DFT results

Mg5Al7O16 (space group P2/m) / r2SCAN+rVV10 / volume: 9.6 Å³/atom
monoclinic Sc3Hf2NbN6 (space group C2/m, No. 12) / r2SCAN meta-GGA / volume: 11.3 Å³/atom